Simulation summary

Compound; Symmetry; System; Functional; AMSET-calculated electron mobility μ_e at 600 K [cm²/Vs]; μ_e (AMSET, 600 K, second-best axis) [cm²/Vs]; Relative contribution of polar optical phonons to electron scattering in the pure crystal at 600 K [%]; Inverse electron lifetime due to polar phonons in the impurity-free crystal at 600 K [per ps]; Electron mobility at n = 10¹⁹ cm⁻³ and 600 K (AMSET) [cm²/Vs]; Electron conductivity σ_n at 600 K (10¹⁹ electrons/cm³, AMSET) [S/cm]
Na2AuBi; Cmcm; temperature: 600, bands: hse06, carriers: electrons, doping: 19; AMSET without the carriers' screening of phonons (r2SCAN's bands fitted to HSE06's, with spin-orbit coupling); 131; 61; 91; 58.0; 116; 188